r²SCAN predicts that KIn3Cr2O8(OH)6 (R-3m) has a hole eff. mass (ab plane) of 0.84 mₑ and a m*h,∥c of 24 mₑ.
r2SCAN+rVV10 with HSE06 band edges predicts that antisite S on the In sublattice (S_In) in BiIn3S4 (Cc) (under growth conditions most conducive to the defect, on the 4a site at (0.03, 0.39, 0.78)) (remark: further charges may be stable) has a formation energy for EF in the middle of the band gap of 1.94 eV.
r²SCAN gives YNi3Mn2 (P6/mmm) a lowest optical phonon frequency at Γ (imaginary shown as negative) of 44.54 cm^-1.
r²SCAN predicts that amorphous SiO2/HfO2 with an oxide layer of 75% Ge and 25% Ba (remark: a learned potential made the glass) has a threshold-voltage change (ΔVTH) of -0.513 V, an added thickness of 2.77 Å and an E_form per cation w.r.t. crystalline oxide of -0.357 eV.
GGA-PBEsol predicts that a (110)-oriented surface of Pt2Ag3 (P42/m) (8.9 Å thick film) has a vacuum work function of 4.83 eV.
r²SCAN gives Bi2ZnB2O7 (Pba2) (at the r2SCAN+rVV10 geometry) (remark: of the electrons alone, at long wavelengths) an index of refraction (n) of 2.07 and an optical anisotropy Δn of 0.0674.
r²SCAN gives Li2CeTeO6 (R-3) a per-atom electron population of the occupied Ce(5d) states of 1.4, an occupied Ce 5d band center relative to the valence band maximum of -2.81 eV, a per-atom electron population of the occupied Ce(4f) states of 0.9, an occupied Ce 4f band center relative to the valence band maximum of -1.17 eV, a per-atom electron population of the occupied Te(5s) states of 0.7 and an occupied Te 5s band center relative to the valence band maximum of -8.58 eV.
r2SCAN+D4 predicts that Y4HfN3Cl4 (R-3m) has a formation energy per atom of -2.21 eV atom⁻¹.
r2SCAN+rVV10 with HSE06 band edges gives a C substitutional on Sb (C_Sb) in ordered In0.5Al0.5Sb (R3m) (site at 0 0 0.62, multiplicity 3, Wyckoff letter a) a (-/0) defect level above the top of the valence band of 0.03 eV and a (-/0) defect level below the bottom of the conduction band of 1.13 eV.
r2SCAN+rVV10 predicts that C12H8N4O14Pr2 (C2/c) has a second-order elastic constant C46 of -5.1 GPa.
PET-MAD-S 1.6 (machine-learned potential) gives the (110) surface of InGaAsSb (P2221) (8.6 Å film) a surface energy σ of 0.48 J m⁻².
r2SCAN+rVV10 gives ordered Mg0.5Hg0.5Te (I-42d) a D_calc of 5.86 g/cm³, a decomposition energy ΔEd (compound minus competing phases) of 15 meV/atom and an E_coh per atom of 2.47 eV atom⁻¹.
r²SCAN gives ZrTiCSe (P63mc) an average interband ε₂ between 800 and 2500 nm of 33.
r²SCAN predicts that Ni2PdCu (P4/mmm) has a formation energy per atom of 0.03 eV atom⁻¹.
r²SCAN gives YRh3B2 (P6/mmm) a color coordinate L* of 78, a CIE a* of 1, a CIELAB b* of 7 and a chroma C* of 7.
r2SCAN+rVV10 with HSE06 band edges predicts that an As self-interstitial (As_i) in As2SO6 (P21212) (remark: further charges may be stable) has a (2+/3+) defect level above the top of the valence band of 1.29 eV, a (2+/3+) defect level below the bottom of the conduction band of 4.50 eV, a (+/2+) defect level above the top of the valence band of 1.42 eV, a (+/2+) defect level below the bottom of the conduction band of 4.38 eV, a (0/+) defect level above the top of the valence band of 2.83 eV and a (0/+) defect level below the bottom of the conduction band of 2.97 eV.